According to PW91, Li2TaNbS6 in R3 has a unit cell volume (hexagonal axes) of 588.4 Å³, a number of formula units Z of 3 and a volume per atom of 19.61 Å³. According to PBEsol, α-cristobalite germanium(IV) oxide in P41212 has a cell volume of 176.9 Å³ and a number of formula units Z of 4. At the PBEsol level, BaSrCdPBi in Cmc21 shows a volume of the unit cell (20 atoms) of 629.1 Å³ and a volume per atom of 31.46 Å³. According to MACE-MPA-0 (machine-learned potential), Mg2HgCdTe4 in P3m1 has a unit cell volume (8 atoms) of 286.7 Å³. At the MACE-MPA-0 (machine-learned potential) level, FeCo2Ir2ZnGa2 in Imma shows a unit cell volume (Z = 4) of 417.0 Å³. According to optB88-vdW, wurtzite carborundum has a unit cell volume (4 atoms) of 42.98 Å³. According to r2SCAN, W2Ge in I4/mcm has a unit cell volume of 183.1 Å³, a number of formula units Z of 4 and a volume per atom of 15.26 Å³. At the r2SCAN0 level, δ-diyttrium trisulfide in P21/m shows a cell volume V of 714.3 Å³, a number of formula units Z of 6 and a volume per atom of 23.81 Å³.